{"formula": "CaGa2N2", "sg": "R-3m, #166", "case": "temperature: 300", "xc": "r²SCAN", "lattice thermal conductivity κL in the c direction at 300 K from the phonon BTE with the r2SCAN functional [W/mK]": 20.67}
{"formula": "Ca2Cl2Te4Y3", "sg": "P-3m1, #164", "xc": "r2SCAN+rVV10", "elastic shear modulus [GPa]": 18, "elastic modulus [GPa]": 47}